Computed values

When Ca₂Ga₃GeIr₄ [P4̄m2] is calculated with r2SCAN, the density of states at the Fermi level is 0.39 per eV per atom.